{"compound": "trigonal Cu₂Rh", "space_group": "P-3m1", "method": "r2SCAN", "PDOS(EF) of rhodium 4d orbitals per eV per atom of Rh": 1.07, "PDOS(EF) of copper 3d orbitals per eV per atom of Cu": 0.13}